Computed values

* HT-clinoenstatite magnesium metasilicate: a photodiode's simulation (drift-diffusion, with HSE06's gap and AMSET on r2SCAN's bands) quantum efficiency η at λ = 248 nm 0.00 %